Computed values

Calculations on monoclinic ordered In0.5Ga0.5N (space group Cm) (+1% uniaxial strain along [010]) with DFT (PBE) yield a longest Ga–neighbour distance in the first coordination sphere of 2.039 angstrom and an average transverse strain of -0.258 %.